Computed values

crystal  space group  functional  result
InSnF3  Cm  r2SCAN+rVV10  m_h* (∥ c) 0.49 mₑ; effective mass of holes normal to the (100) plane 0.60 mₑ; hole mass along the b-axis 2.6 mₑ
Bi6O7Cl3F  Pnma  r2SCAN  hole mass along the a-axis 2.5 mₑ; hole mass along the b-axis 4.3 mₑ; m_h* (∥ c) 4.3 mₑ
Sr2SmCu2NbO8  I4/mcm  r2SCAN  m_h (∥ ab) 0.42 mₑ
RbTlIn2Br4  P2/m  r2SCAN+rVV10  effective mass of holes at 12° to the a-axis 0.39 mₑ; effective hole mass at right angles to that direction 0.40 mₑ
LiNiPO4  Pnma  r2SCAN+U  hole mass along the a-axis 3.2 mₑ; hole mass along the b-axis 6.6 mₑ; m_h* (∥ c) 49 mₑ
Na3USe4  Cmmm  r2SCAN+rVV10  hole mass along the b-axis 2.4 mₑ; m_h* (∥ c) 4.3 mₑ; hole mass along the a-axis 4.6 mₑ
Fr3VCl6·4H2O  Immm  r2SCAN+U  hole mass along the b-axis 7.2 mₑ; hole mass along the a-axis 12 mₑ
RbNa2CuS2  I4/mmm  r2SCAN+rVV10  m_h (∥ ab) 4.4 mₑ; m_h* (∥ c) 1.2 mₑ
BaMgGeS4  P2_1/m  r2SCAN+rVV10  hole mass along the b-axis 0.45 mₑ; effective mass of holes at 7° to the a-axis 9.5 mₑ; effective mass of holes at 7° to the ab-plane normal 28 mₑ
Tb2SiI2  P-3m1  r2SCAN+rVV10  m_h (∥ ab) 0.62 mₑ; m_h* (∥ c) 8.6 mₑ
PaTiI6  P-31m  r2SCAN+U+rVV10  m_h* (∥ c) 3.2 mₑ
wurtzite-stannite Cu2CdGeS4  Pmn2_1  r2SCAN  hole mass along the a-axis 0.54 mₑ; m_h* (∥ c) 1.8 mₑ; hole mass along the b-axis 1.9 mₑ
C15H11NO2S  P-1  r2SCAN+rVV10  effective mass of holes at 2° to the a-axis 4.5 mₑ; hole effective mass at 6° from [01−1] 43 mₑ
RbSbB2O6  Pmn2_1  r2SCAN  hole mass along the b-axis 3.0 mₑ; m_h* (∥ c) 5.2 mₑ; hole mass along the a-axis 13 mₑ
Rb2KTiOF5  I4mm  r2SCAN  m_h (∥ ab) 10 mₑ; m_h* (∥ c) 14 mₑ
PuHCl4  P-1  r2SCAN+rVV10  hole mass 4° off the c-axis 30 mₑ
CsLa2CuS4  Cmcm  r2SCAN+rVV10  hole mass along the a-axis 1.5 mₑ; m_h* (∥ c) 4.0 mₑ; hole mass along the b-axis 25 mₑ
Ra2PoO  P4/nmm  r2SCAN+rVV10  m_h (∥ ab) 4.3 mₑ; m_h* (∥ c) 0.38 mₑ
C6H20CuNiO16  P-1  r2SCAN+U+rVV10  effective mass of holes at 21° to the a-axis 14 mₑ; hole effective mass at 8° from [110] 17 mₑ
NaBaInS3  Cmcm  r2SCAN+rVV10  hole mass along the a-axis 1.1 mₑ; m_h* (∥ c) 2.1 mₑ; hole mass along the b-axis 3.1 mₑ
Rb3Y3PuS8  R-3m  r2SCAN+rVV10  m_h (∥ ab) 1.5 mₑ; m_h* (∥ c) 11 mₑ
TlCaO2Cl  P21/m  r2SCAN  hole mass along the b-axis 2.7 mₑ; m_h* (∥ c) 3.7 mₑ; effective mass of holes normal to the (100) plane 30 mₑ
Cu3TaTeSe2S  Cm  r2SCAN  hole effective mass at 19° from [101] 0.58 mₑ; hole mass along the b-axis 0.77 mₑ; m*_h (∥ [10−1]) 0.85 mₑ
NaTi2N3  Cmcm  r2SCAN  hole mass along the b-axis 0.088 mₑ; m_h* (∥ c) 0.21 mₑ; hole mass along the a-axis 8.5 mₑ
CeRhSe3  Pnma  r2SCAN  hole mass along the b-axis 0.42 mₑ; hole mass along the a-axis 1.1 mₑ; m_h* (∥ c) 1.3 mₑ
HfO2  C2/m  r2SCAN  hole effective mass at 19° from [101] 3.8 mₑ; hole mass along the b-axis 8.6 mₑ; hole effective mass at 16° from [10−1] 11 mₑ
RbIn4Br5  I4/m  r2SCAN+rVV10  m_h (∥ ab) 0.77 mₑ; m_h* (∥ c) 0.32 mₑ
MnCr2VO6  P1  r2SCAN+U  hole mass 10° off the c-axis 1.5 mₑ; hole effective mass at 14° from [1−10] 3.8 mₑ; hole effective mass at 20° from [11−1] 9.4 mₑ
Gd(SO4)F  Pnma  r2SCAN  hole mass along the a-axis 5.6 mₑ; m_h* (∥ c) 12 mₑ; hole mass along the b-axis 16 mₑ
CaSbCl6  C2/m  r2SCAN+rVV10  effective mass of holes at 4° to the a-axis 6.0 mₑ; hole mass along the b-axis 6.4 mₑ; effective mass of holes at 4° to the ab-plane normal 6.5 mₑ
K2MnBr4  P21/m  r2SCAN+U+rVV10  hole mass along the b-axis 1.3 mₑ; effective mass of holes normal to the (100) plane 19 mₑ; m_h* (∥ c) 22 mₑ
LiNpBr5  C2/c  r2SCAN+rVV10  effective mass of holes at 11° to the a-axis 13 mₑ; hole mass along the b-axis 14 mₑ; effective mass of holes at 11° to the ab-plane normal 21 mₑ